D022 TiAl3 by EAM (force field) (remark: doubtful: it relaxed to a cell whose proportions differ from the given one's by over 8%) => unit-cell volume 136.6 Å³, number of atoms in the cell 8